Calculated properties

hybrid DFT (HSE06) run on RuAl₇ in Pmmm finished: calculated energy gap = 0.0 eV
TASK run on Zn₂PBr in I-42d, -1.5% uniaxial strain along [001] finished: calculated energy gap = 3.5 eV